| formula | space group | system | method | remark | result |
|---|---|---|---|---|---|
| orpiment (As₂S₃) | - | phosphorus substituting for sulfur | the study of a defect in DD-RSH-CAM (with r2SCAN+rVV10's lattice and size correction) | - | DD-RSH-CAM donor transition level below the conduction band minimum 1.75 eV; defect acceptor ionization energy E_A − E_V from DD-RSH-CAM 1.81 eV; DD-RSH-CAM depth of the defect's deepest level from the nearer band edge 1.38 eV |
| BiAs₂S₄ | No. 1 | hydrogen interstitial | the study of a defect in DD-RSH-CAM (with r2SCAN+rVV10's lattice and size correction) | - | DD-RSH-CAM donor transition level below the conduction band minimum 0.65 eV; defect acceptor ionization energy E_A − E_V from DD-RSH-CAM 1.28 eV; DD-RSH-CAM depth of the defect's deepest level from the nearer band edge 0.65 eV; formation energy of interstitial H⁺ with the Fermi level at the valence band maximum (DD-RSH-CAM, H₂ gas reference) -0.45 eV |
| Ag₃InGa₂Se₆ | No. 82 | sodium interstitial | a hydrogen-like model (on r2SCAN+rVV10's band mass) | a hydrogen-like estimate | DD-RSH-CAM donor transition level below the conduction band minimum 0.01 eV; DD-RSH-CAM depth of the defect's deepest level from the nearer band edge 0.01 eV |
| Y₃InO₆ | No. 148 | holmium substituting for yttrium | the study of a defect in DD-RSH-CAM (with r2SCAN's lattice and size correction) | - | DD-RSH-CAM donor transition level below the conduction band minimum 5.22 eV |